Ba₃S₂Se [#71] (at 600 K) was studied in r2SCAN+rVV10, where its phonon thermal conductivity (κ_ph) equals 2.5 W m⁻¹ K⁻¹, its isotopically pure κ_ph equals 2.5 W m⁻¹ K⁻¹, its lattice thermal conductivity of a polycrystal with 100 nm grains equals 1.7 W m⁻¹ K⁻¹, its thermal diffusivity of the lattice equals 2.1 mm²/s, its C_V equals 1.22 MJ/(m³ K) and its heat-capacity-weighted phonon–phonon linewidth in per cent of frequency equals 5.0.
Within DFT-r2SCAN, H₃KO₈S₂ [#14] is found to have a stiffness coefficient c46 of -0.5 GPa.
Within HSE06 + spin-orbit coupling, BaAg2SiSe2S2 [C2] is found to have an intrinsic Seebeck coefficient at 900 K with DOS scattering of -438 μV K⁻¹.
Ag₃Ca [#166] was studied in DFT-r2SCAN, where its modulus of elasticity in shear equals 23.2 GPa, its E-modulus equals 62.7 GPa, its Poisson ratio equals 0.35, its volumetric mass density equals 7.09 g cm⁻³, its bulk modulus B equals 68.6 GPa and its elastic anisotropy (universal index) equals 0.32.
Co₅Hf₆Rh [#12] was studied in DFT-r2SCAN, where its density of states at the Fermi level with spin-orbit coupling equals 0.45 per eV per atom and its cohesive energy per atom with spin-orbit coupling (SOC) equals 5.80 eV atom⁻¹.
Within DFT-r2SCAN, MgMo₃ [#223] (on the lattice of Mo3Zn) is found to have a density of states N(E) averaged over approximately E_F ± 0.2 eV of 0.738 states/eV per atom, a G_VRH of 101.6 GPa, a VRH Young's modulus of 268.2 GPa, a C11 of 447.9 GPa, a C12 of 147.2 GPa and a C44 of 77.82 GPa.
Within r2SCAN+U+rVV10, VOF3 [P-421m] is found to have a formation energy per atom of -2.7 eV atom⁻¹.
Within r2SCAN with HSE06 band edges, Oᵢ in LaO₁₂Y₇ [#15] is found to have a (+1/0) donor level above the valence band of 0.80 eV, a (+1/0) donor level below the conduction band of 4.77 eV, a (0/-2) transition level above the valence band of 1.87 eV and a (0/-2) transition level below the conduction band of 3.70 eV.